DFT results

## triclinic CsHgAsO4 (No. 2)
r²SCAN results
electron DOS mass m_de: 0.61 m_e
effective conduction band density of states (300 K): 1.2e+19 per cm³
E_CB2 − E_CB1: 1.76 eV
effective mass (holes): 4.8 m_e
density-of-states mass m_d* for holes: 4.9 m_e
valence band effective density of states N_v at 300 K: 2.7e+20 per cm³

## triclinic Sr3Cr2O8 (No. 1)
r2SCAN+U results
electron DOS mass m_de: 7.4 m_e
effective conduction band density of states (300 K): 5.1e+20 per cm³
energy separation to the next conduction band of the same spin: 0.01 eV
energy separation to the opposite-spin conduction band minimum: 0.89 eV
effective mass (holes): 5.2 m_e
density-of-states mass m_d* for holes: 4.1 m_e

## tetragonal KNa2At3 (No. 139)
r2SCAN+rVV10 results
electron DOS mass m_de: 0.23 m_e
effective conduction band density of states (300 K): 2.8e+18 per cm³
E_CB2 − E_CB1: 1.72 eV
effective mass (holes): 1.9 m_e
density-of-states mass m_d* for holes: 3.2 m_e
valence band effective density of states N_v at 300 K: 1.5e+20 per cm³

## PdB2O4 (I-42d)
r²SCAN results
electron DOS mass m_de: 1.5 m_e
effective conduction band density of states (300 K): 4.5e+19 per cm³
E_CB2 − E_CB1: 0.65 eV
effective mass (holes): 4.4 m_e
density-of-states mass m_d* for holes: 5.6 m_e
valence band effective density of states N_v at 300 K: 3.3e+20 per cm³

## rhombohedral Cr2VMoO6 (No. 146)
r2SCAN+U results
electron DOS mass m_de: 14 m_e
effective conduction band density of states (300 K): 1.3e+21 per cm³
energy separation to the next conduction band of the same spin: 1.25 eV
energy separation to the opposite-spin conduction band minimum: 0.42 eV
effective mass (holes): 6.3 m_e
density-of-states mass m_d* for holes: 12 m_e

## Rb2PbHf3O8 (R3m)
r²SCAN results
electron DOS mass m_de: 1.2 m_e
effective conduction band density of states (300 K): 3.1e+19 per cm³
E_CB2 − E_CB1: 0.37 eV
effective mass (holes): 3.2 m_e
density-of-states mass m_d* for holes: 8.5 m_e
valence band effective density of states N_v at 300 K: 6.2e+20 per cm³

## KCuSbBr6 (C2)
r2SCAN+rVV10 results
electron DOS mass m_de: 4.4 m_e
effective conduction band density of states (300 K): 2.3e+20 per cm³
energy separation to the next conduction band of the same spin: 2.49 eV
effective mass (holes): 2.4 m_e
density-of-states mass m_d* for holes: 2.6 m_e
valence band effective density of states N_v at 300 K: 1e+20 per cm³

## cubic Ba2HoPaO6 (No. 225)
r²SCAN results
electron DOS mass m_de: 42 m_e
effective conduction band density of states (300 K): 6.9e+21 per cm³
E_CB2 − E_CB1: 0.53 eV
effective mass (holes): 1.0 m_e
density-of-states mass m_d* for holes: 12 m_e
valence band effective density of states N_v at 300 K: 1e+21 per cm³

## trigonal KLiSbCl6 (No. 163)
r2SCAN+rVV10 results
electron DOS mass m_de: 1.2 m_e
effective conduction band density of states (300 K): 3.2e+19 per cm³
energy separation to the next conduction band of the same spin: 0.00 eV
energy separation to the opposite-spin conduction band minimum: 3.72 eV
effective mass (holes): 25 m_e
density-of-states mass m_d* for holes: 12 m_e

## rhombohedral KLi2LaBr6 (No. 146)
r2SCAN+rVV10 results
electron DOS mass m_de: 48 m_e
effective conduction band density of states (300 K): 8.3e+21 per cm³
E_CB2 − E_CB1: 0.04 eV
effective mass (holes): 5.8 m_e
density-of-states mass m_d* for holes: 9.0 m_e
valence band effective density of states N_v at 300 K: 6.8e+20 per cm³

## triclinic K2TlWBr8 (No. 2)
r2SCAN+U+rVV10 results
electron DOS mass m_de: 3.3 m_e
effective conduction band density of states (300 K): 1.5e+20 per cm³
energy separation to the next conduction band of the same spin: 0.56 eV
energy separation to the opposite-spin conduction band minimum: 1.70 eV
effective mass (holes): 1.6 m_e
density-of-states mass m_d* for holes: 2.3 m_e

## alpha-Ba2ZrF8
r²SCAN results
electron DOS mass m_de: 16 m_e
effective conduction band density of states (300 K): 1.5e+21 per cm³
E_CB2 − E_CB1: 0.00 eV
effective mass (holes): 40 m_e
density-of-states mass m_d* for holes: 28 m_e
valence band effective density of states N_v at 300 K: 3.7e+21 per cm³

## cubic Cs2KVBr6 (No. 225)
r2SCAN+U+rVV10 results
electron DOS mass m_de: 4.4 m_e
effective conduction band density of states (300 K): 2.3e+20 per cm³
energy separation to the next conduction band of the same spin: 1.17 eV
energy separation to the opposite-spin conduction band minimum: 1.20 eV
effective mass (holes): 6.9 m_e
density-of-states mass m_d* for holes: 6.4 m_e

## K6MoP4 (P63mc)
r2SCAN+rVV10 results
electron DOS mass m_de: 3.6 m_e
effective conduction band density of states (300 K): 1.7e+20 per cm³
E_CB2 − E_CB1: 0.05 eV
effective mass (holes): 4.1 m_e
density-of-states mass m_d* for holes: 3.1 m_e
valence band effective density of states N_v at 300 K: 1.4e+20 per cm³

## trigonal Ca2EuBi2 (No. 164)
r2SCAN+rVV10 results
electron DOS mass m_de: 1.5 m_e
effective conduction band density of states (300 K): 4.4e+19 per cm³
energy separation to the next conduction band of the same spin: 0.25 eV
effective mass (holes): 13 m_e
density-of-states mass m_d* for holes: 8.6 m_e
valence band effective density of states N_v at 300 K: 6.4e+20 per cm³

## tetragonal Ba2Cu2TeSF2 (No. 99)
r²SCAN results
electron DOS mass m_de: 0.52 m_e
effective conduction band density of states (300 K): 9.5e+18 per cm³
E_CB2 − E_CB1: 0.32 eV
effective mass (holes): 0.90 m_e
density-of-states mass m_d* for holes: 3.5 m_e
valence band effective density of states N_v at 300 K: 1.7e+20 per cm³

## Sr2Ta2O7 (C2/m)
r²SCAN results
electron DOS mass m_de: 6.3 m_e
effective conduction band density of states (300 K): 3.9e+20 per cm³
E_CB2 − E_CB1: 0.18 eV
effective mass (holes): 2.4 m_e
density-of-states mass m_d* for holes: 3.7 m_e
valence band effective density of states N_v at 300 K: 1.8e+20 per cm³

## trigonal CsYSnCl6 (No. 149)
r2SCAN+rVV10 results
electron DOS mass m_de: 3.3 m_e
effective conduction band density of states (300 K): 1.5e+20 per cm³
E_CB2 − E_CB1: 0.09 eV
effective mass (holes): 9.5 m_e
density-of-states mass m_d* for holes: 10 m_e
valence band effective density of states N_v at 300 K: 8.2e+20 per cm³

## orthorhombic Na2LiAgCl4 (No. 74)
r²SCAN results
electron DOS mass m_de: 0.41 m_e
effective conduction band density of states (300 K): 6.5e+18 per cm³
E_CB2 − E_CB1: 1.18 eV
effective mass (holes): 3.2 m_e
density-of-states mass m_d* for holes: 8.8 m_e
valence band effective density of states N_v at 300 K: 6.6e+20 per cm³

## triclinic C11H17N3O4S (No. 2)
r2SCAN+rVV10 results
electron DOS mass m_de: 5.6 m_e
effective conduction band density of states (300 K): 3.3e+20 per cm³
E_CB2 − E_CB1: 0.01 eV
effective mass (holes): 15 m_e
density-of-states mass m_d* for holes: 9.7 m_e
valence band effective density of states N_v at 300 K: 7.6e+20 per cm³

## cubic Rb2LiGdBr6 (No. 225)
r2SCAN+rVV10 results
electron DOS mass m_de: 26 m_e
effective conduction band density of states (300 K): 3.3e+21 per cm³
energy separation to the next conduction band of the same spin: 0.05 eV
energy separation to the opposite-spin conduction band minimum: 0.90 eV
effective mass (holes): 1.6 m_e
density-of-states mass m_d* for holes: 6.1 m_e

## cubic K2LaAtO6 (No. 225)
r²SCAN results
electron DOS mass m_de: 0.91 m_e
effective conduction band density of states (300 K): 2.2e+19 per cm³
E_CB2 − E_CB1: 4.38 eV
effective mass (holes): 2.6 m_e
density-of-states mass m_d* for holes: 11 m_e
valence band effective density of states N_v at 300 K: 8.7e+20 per cm³

## BaIn2Te2Se2 (Cccm)
r2SCAN+rVV10 results
electron DOS mass m_de: 0.66 m_e
effective conduction band density of states (300 K): 1.3e+19 per cm³
E_CB2 − E_CB1: 0.64 eV
effective mass (holes): 0.88 m_e
density-of-states mass m_d* for holes: 1.8 m_e
valence band effective density of states N_v at 300 K: 5.8e+19 per cm³

## RbKAuI (R3m)
r2SCAN+rVV10 results
electron DOS mass m_de: 1.5 m_e
effective conduction band density of states (300 K): 4.4e+19 per cm³
E_CB2 − E_CB1: 1.56 eV
effective mass (holes): 3.2 m_e
density-of-states mass m_d* for holes: 8.8 m_e
valence band effective density of states N_v at 300 K: 6.6e+20 per cm³